{"formula": "C7H9N2NaO6", "sg": "P-1, no. 2", "case": "conduction-band electrons", "xc": "r2SCAN with spin–orbit coupling", "remark": "The undoped crystal's own electrons and holes change the coefficient by 10 μV/K or more up to 10¹⁹ per cm³ at 900 K, and the second set's often at heavier doping and lower temperature too. Those values hang on the gap, and on giving electrons and holes the same relaxation time. r2SCAN usually makes a gap too narrow. HSE06 gives these bands a gap of 2.17 eV; The electrons are so heavy that they may hop rather than move in bands, which the calculation assumes", "Seebeck coefficient α for a doping density of 1e+18/cm³ at 900 K [uV/K]": -54, "Seebeck coefficient α for a doping density of 1e+19/cm³ at 900 K [uV/K]": -610, "Seebeck coefficient α for a doping density of 1e+20/cm³ at 900 K [uV/K]": -426, "Seebeck coefficient α for a doping density of 1e+21/cm³ at 900 K [uV/K]": -228}
{"formula": "Sr3Ta2O8", "sg": "C2/c", "case": "electrons", "xc": "HSE06 with spin–orbit coupling", "Seebeck coefficient α for a doping density of 1e+18/cm³ at 900 K [uV/K]": -778, "Seebeck coefficient α for a doping density of 1e+19/cm³ at 900 K [uV/K]": -579, "Seebeck coefficient α for a doping density of 1e+20/cm³ at 900 K [uV/K]": -381, "Seebeck coefficient α for a doping density of 1e+21/cm³ at 900 K [uV/K]": -183}
{"formula": "ZnAl4O7", "sg": "C2/c, no. 15", "case": "valence-band holes", "xc": "r2SCAN with spin–orbit coupling", "remark": "The holes are so heavy that they may hop rather than move in bands, which the calculation assumes", "Seebeck coefficient α for a doping density of 1e+18/cm³ at 900 K [uV/K]": 883, "Seebeck coefficient α for a doping density of 1e+19/cm³ at 900 K [uV/K]": 685, "Seebeck coefficient α for a doping density of 1e+20/cm³ at 900 K [uV/K]": 487, "Seebeck coefficient α for a doping density of 1e+21/cm³ at 900 K [uV/K]": 288}
{"formula": "Ag2ScInO4", "sg": "P-3m1, no. 164", "case": "valence-band holes", "xc": "r2SCAN with spin–orbit coupling", "remark": "The undoped crystal's own electrons and holes change the coefficient by 10 μV/K or more up to 10¹⁸ per cm³ at 900 K, and the second set's often at heavier doping and lower temperature too. Those values hang on the gap, and on giving electrons and holes the same relaxation time. r2SCAN usually makes a gap too narrow. HSE06 gives these bands a gap of 2.16 eV", "Seebeck coefficient α for a doping density of 1e+18/cm³ at 900 K [uV/K]": 780, "Seebeck coefficient α for a doping density of 1e+19/cm³ at 900 K [uV/K]": 629, "Seebeck coefficient α for a doping density of 1e+20/cm³ at 900 K [uV/K]": 431, "Seebeck coefficient α for a doping density of 1e+21/cm³ at 900 K [uV/K]": 236}
{"formula": "perovskite mercury titanate", "sg": "R-3c, no. 167", "case": "valence-band holes", "xc": "HSE06 with spin–orbit coupling", "Seebeck coefficient α for a doping density of 1e+18/cm³ at 900 K [uV/K]": 794, "Seebeck coefficient α for a doping density of 1e+19/cm³ at 900 K [uV/K]": 596, "Seebeck coefficient α for a doping density of 1e+20/cm³ at 900 K [uV/K]": 398, "Seebeck coefficient α for a doping density of 1e+21/cm³ at 900 K [uV/K]": 210}
{"formula": "BaAg2Se2", "sg": "P-3m1", "case": "electrons", "xc": "HSE06 with spin–orbit coupling", "Seebeck coefficient α for a doping density of 1e+18/cm³ at 900 K [uV/K]": -411, "Seebeck coefficient α for a doping density of 1e+19/cm³ at 900 K [uV/K]": -222, "Seebeck coefficient α for a doping density of 1e+20/cm³ at 900 K [uV/K]": -81}
{"formula": "CuGaSeS", "sg": "Cc, no. 9", "case": "valence-band holes", "xc": "HSE06 with spin–orbit coupling", "Seebeck coefficient α for a doping density of 1e+18/cm³ at 900 K [uV/K]": 704, "Seebeck coefficient α for a doping density of 1e+19/cm³ at 900 K [uV/K]": 507, "Seebeck coefficient α for a doping density of 1e+20/cm³ at 900 K [uV/K]": 317, "Seebeck coefficient α for a doping density of 1e+21/cm³ at 900 K [uV/K]": 156}
{"formula": "KNdTe2", "sg": "R-3m, no. 166", "case": "conduction-band electrons", "xc": "r2SCAN with spin–orbit coupling", "Seebeck coefficient α for a doping density of 1e+18/cm³ at 900 K [uV/K]": -674, "Seebeck coefficient α for a doping density of 1e+19/cm³ at 900 K [uV/K]": -479, "Seebeck coefficient α for a doping density of 1e+20/cm³ at 900 K [uV/K]": -284, "Seebeck coefficient α for a doping density of 1e+21/cm³ at 900 K [uV/K]": -117}